ZrTiCoSi2 (I-4m2) / r2SCAN meta-GGA / cell volume V (10 atoms): 153.7 Å³
CrZr30TiO15N33 (P1) / r2SCAN meta-GGA / cell volume V: 1034 Å³ / number of atoms in the cell: 80 / volume per atom: 12.92 Å³